With GGA-PBEsol, we obtain for Sc10CuAu in I4/mmm a spin polarisation near the Fermi level of 2.87 %.
Calculations on the (103) surface of Pr6N3S4Br in Pnma (ending in Br (out of SBr) over PrS, PrBr, S, S (out of SBr) and S) with r²SCAN yield an outer atoms move out from slab middle (Br) of 0.78 Å.
Calculations on triclinic HgAuO2 in P-1 with r²SCAN shifted to the HSE06 gap yield a calculated onset above band gap of 0.65 eV, an onset of direct absorption at 10 per μm of 2.54 eV, a direct absorption at 589 nm of 4.1 per μm and an efficiency of an ideal solar cell 0.5 μm thick by direct absorption of 14.2 %.
Calculations on tetragonal Cr3RhIr4 in I4/mmm with r²SCAN yield a calculated band gap with spin-orbit coupling of 0.00 eV.
With r²SCAN, we obtain for Mo2AlC in R3m a permittivity at 633 nm (ε1) of 2.7 and a permittivity at 633 nm (ε2) of 16.
Calculations on tetragonal Hf3SiO8 in I-42m with HSE yield a calculated band gap of 6.3 eV.
Calculations on cubic Sc3MgO in Pm-3m with r²SCAN yield a mean phonon frequency (Sc) of 199 cm-1, a mean phonon frequency (Mg) of 248 cm-1 and a mean phonon frequency (O) of 355 cm-1.
Calculations on tetragonal La2Ga2AlAs5 in I-4m2 with r²SCAN yield a lowest optical phonon at the zone centre (negative if imaginary) of -36.04 cm⁻¹.